Simulation summary

Task: estimate the HSE06+D3(BJ) result for monoclinic TaNb₃C₂Se₄ (space group Cm, No. 8).
Answer: density of states within about 0.4 eV of the Fermi level 0.172 states/eV per atom and energy of mixing from Nb2CSe2 and Ta2CSe2 in the R-3m structure -2.454 meV/atom

Q: What does SOGGA11 give for monoclinic Al₆AsPS₄ (space group C2/m, No. 12) (keeping the Sc₆AsPS₄ lattice)?
A: The density of states within about 0.4 eV of the Fermi level is 0.295 states/eV per atom.

Q: What does HSEsol give for a neutral V vacancy in V3Ag2SbS6 (space group P-62m) (36-atom cell)?
A: The density of states within about 0.4 eV of the Fermi level is 0.369 states/eV per atom.

Q: What does HISS give for tetragonal Ti₄Mo₄C₃N (space group I4mm, No. 107)?
A: The density of states within about 0.4 eV of the Fermi level is 0.225 states/eV per atom.

Task: estimate the HSE06+D3(BJ) result for a substitutional Sb impurity at the Ta site (site 1 of 2) in 4Hb-tantalum disulfide (sublattice concentration 1/12).
Answer: density of states within about 0.4 eV of the Fermi level 0.438 states/eV per atom

Task: estimate the r²SCAN+rVV10 result for a neutral Cu-site vacancy in monoclinic Sr₃Au₄Cu₂ (space group C2/m, No. 12) (27-atom host supercell).
Answer: density of states within about 0.4 eV of the Fermi level 0.369 states/eV per atom

Task: estimate the PBEsol result for trigonal V₃Ge₂Sn (space group P3m1, No. 156) (remark: doubtful).
Answer: density of states within about 0.4 eV of the Fermi level 0.909 states/eV per atom, spin polarisation near the Fermi level 18.04 % and largest spin moment on one atom 2.555 μB

Q: What does r2SCAN give for La9InAl2 (space group P4/mmm)?
A: The density of states within about 0.4 eV of the Fermi level is 1.158 states/eV per atom.

Q: What does PBEsol give for rhombohedral Rh₃Cu₅ (space group R3̄m, No. 166)?
A: The density of states within about 0.4 eV of the Fermi level is 0.915 states/eV per atom.

Task: estimate the HSE06+D3(BJ) result for trigonal TiMo₃S₅Te₃ (space group P3m1, No. 156).
Answer: density of states within about 0.4 eV of the Fermi level 0.179 states/eV per atom

Task: estimate the r²SCAN+SOC result for a neutral Cu-site vacancy (next to 12 Cu) in tetragonal AgCu₃ (space group P4/mmm, No. 123) (32-atom host supercell).
Answer: density of states within about 0.4 eV of the Fermi level 0.282 states/eV per atom

Task: estimate the r2SCAN result for Cd substituting for In (site 1 of 2) in Sc12In3Sn (space group P4/mmm) (1 in 6).
Answer: density of states within about 0.4 eV of the Fermi level 1.448 states/eV per atom

Q: What does mBEEF give for Li3BaNb4O12 (space group Im-3)?
A: The density of states within about 0.4 eV of the Fermi level is 0.143 states/eV per atom.

Task: estimate the PBEsol result for monoclinic Mo₂Ru₇Co₃ (space group Pm, No. 6).
Answer: density of states within about 0.4 eV of the Fermi level 0.916 states/eV per atom, spin polarisation near the Fermi level -0.49 % and largest spin moment on one atom 0.520 μB

Task: estimate the r2SCAN result for Hf4InC3 (space group P63/mmc).
Answer: density of states within about 0.4 eV of the Fermi level 0.199 states/eV per atom

Q: What does HISS give for Mn substituting for Pd in PdSe2 (space group Pa-3) (1 in 8)?
A: The density of states within about 0.4 eV of the Fermi level is 0.424 states/eV per atom.

Task: estimate the PBEsol result for a neutral Cu-site vacancy in hexagonal YCuSi (space group P6₃/mmc, No. 194) (24-atom host supercell).
Answer: density of states within about 0.4 eV of the Fermi level 0.445 states/eV per atom

Task: estimate the PBEsol result for tetragonal La₃Pd₂O₇ (space group I4/mmm, No. 139).
Answer: density of states within about 0.4 eV of the Fermi level 0.179 states/eV per atom

Q: What does PBEsol give for a neutral Pt-on-Ni antisite (site 2 of 3) in CoPt6Ni5 (space group P4/mmm) (48-atom cell)?
A: The density of states within about 0.4 eV of the Fermi level is 1.411 states/eV per atom, the spin polarisation near the Fermi level is -38.81 %, the net spin moment of the cell is 29.49 μB and the largest spin moment on one atom is 1.962 μB.

Task: estimate the LDA result for Ag substituting for Ge in Fe3Ge (space group Pm-3m) (25% Ag).
Answer: density of states within about 0.4 eV of the Fermi level 0.670 states/eV per atom, spin polarisation near the Fermi level -43.38 %, net spin moment of the cell 27.56 μB and largest spin moment on one atom 2.343 μB

Task: estimate the vdW-DF2 result for LaScGa2 (space group Cmmm).
Answer: density of states within about 0.4 eV of the Fermi level 0.778 states/eV per atom

Task: estimate the GFN1-xTB (tight binding) result for orthorhombic SiGe₃C (space group Imm2, No. 44).
Answer: density of states within about 0.4 eV of the Fermi level 0.051 states/eV per atom

Q: What does optB88-vdW give for monoclinic VFe₅S₈ (space group Pm, No. 6) (at 20 GPa)?
A: The density of states within about 0.4 eV of the Fermi level is 0.605 states/eV per atom.

Task: estimate the r2SCAN result for Mn2IrCo2PdAl2 (space group Pmmm).
Answer: density of states within about 0.4 eV of the Fermi level 0.366 states/eV per atom, spin polarisation near the Fermi level 35.15 % and largest spin moment on one atom 3.477 μB